Computed values

With r2SCAN0, we obtain for Rh substituting for Cu in triclinic CuWO4 in P-1 (1 in 4) (remark: not the ground state) a total magnetic moment per cell of 2 Bohr magnetons and a largest local magnetic moment (spin contribution) of 0.835 Bohr magnetons.
With MS0, we obtain for neutral V_Cl in monoclinic GdH₂O₂Cl in P2₁/m, monoclinic (24-atom supercell) a total magnetic moment per cell of 27 Bohr magnetons and a largest local magnetic moment (spin contribution) of 6.784 Bohr magnetons.
Calculations on Fe_Se (site 1 of 2) in β-selenious anhydride (doped with 6.25% iron) with r2SCAN+rVV10 yield a total magnetic moment per cell of 4 Bohr magnetons and a largest local magnetic moment (spin contribution) of 2.940 Bohr magnetons.
With HISS, we obtain for Cl substituting for S (4-fold site) in BaCo2S3 in Cmcm (1 in 12) (remark: doubtful: the cells may be in different spin or electronic states, so their differences needn't come from the stated change) a total magnetic moment per cell of 17 Bohr magnetons and a largest local magnetic moment (spin contribution) of 2.451 Bohr magnetons.
With BEEF-vdW, we obtain for neutral Ga_Se (site 6 of 7) in trigonal ordered Ga₀.₈₇₅Al₀.₁₂₅Se₀.₈₇₅S₀.₁₂₅ in P3m1, trigonal (48-atom supercell) (remark: doubtful: the moment doesn't fit the electron count, so bands are partly filled on this k-mesh) a total magnetic moment per cell of 0.613 Bohr magnetons and a largest local magnetic moment (spin contribution) of 0.085 Bohr magnetons.
With PBEsol, we obtain for neutral V_F (1-fold site) in hexagonal Pb₇F₁₂Cl₂ in P6̄, hexagonal (42-atom supercell) a total magnetic moment per cell of 1 Bohr magnetons and a largest local magnetic moment (spin contribution) of 0.087 Bohr magnetons.
With PBEsol+U, we obtain for Np_U in tetragonal potassium monouranate in I4/mmm, tetragonal (site fraction 1/5) a total magnetic moment per cell of 1 Bohr magnetons and a largest local magnetic moment (spin contribution) of 0.929 Bohr magnetons.
Calculations on neutral V_F (site 2 of 3) in monoclinic KFeAgF₆ in C2, monoclinic (27-atom supercell) with PBEsol yield a total magnetic moment per cell of 13 Bohr magnetons and a largest local magnetic moment (spin contribution) of 3.820 Bohr magnetons.
With PBEsol+SOC, we obtain for Sb_Ni (site 2 of 2) in monoclinic nickel tungsten oxide in C2/m, monoclinic (site fraction 1/4) a total magnetic moment per cell of 4.991 Bohr magnetons, a largest local magnetic moment (spin contribution) of 1.434 Bohr magnetons and a maximum on-site orbital magnetic moment (absolute value) of 0.179 Bohr magnetons.
Calculations on F substituting for O (site 2 of 3) in Ni3V2O8 in Cmce (1 in 16) with r2SCAN+rVV10 (remark: doubtful: the run may have ended in a false, metastable or unconverged electronic or spin state) yield a total magnetic moment per cell of 13 Bohr magnetons.
Calculations on Cr_Ag in stannite AZTS (doped with 10% chromium) with AM05 (remark: doubtful: the moment doesn't fit the electron count, so bands are partly filled on this k-mesh) yield a total magnetic moment per cell of 4.751 Bohr magnetons and a largest local magnetic moment (spin contribution) of 3.714 Bohr magnetons.
With r2SCAN+rVV10, we obtain for neutral V_Co in orthorhombic CoGeTe in Pbca, orthorhombic (24-atom supercell) (remark: doubtful: the moment doesn't fit the electron count, so bands are partly filled on this k-mesh) a total magnetic moment per cell of 0.778 Bohr magnetons and a largest local magnetic moment (spin contribution) of 0.147 Bohr magnetons.
Calculations on Mn substituting for Cr (site 1 of 2) in CaCr2HfO6 in R3 (1 in 8) with r2SCAN yield a total magnetic moment per cell of 1 Bohr magnetons and a largest local magnetic moment (spin contribution) of 3.372 Bohr magnetons.
Calculations on Mo_V in orthorhombic MgVO₃ in Cmcm, orthorhombic (site fraction 1/6) with r2SCAN yield a total magnetic moment per cell of 5 Bohr magnetons and a largest local magnetic moment (spin contribution) of 0.807 Bohr magnetons.
Calculations on Tl_In in trigonal InSnVBr₆ in P312, trigonal (site fraction 1/6) with LDA yield a total magnetic moment per cell of 12 Bohr magnetons and a largest local magnetic moment (spin contribution) of 2.418 Bohr magnetons.
With AM05, we obtain for Cl substituting for Se (site 2 of 9) in a sheet of HfSn4SSe9 (1 in 18) (remark: doubtful) a total magnetic moment per cell of 0.011 Bohr magnetons and a largest local magnetic moment (spin contribution) of 0.001 Bohr magnetons.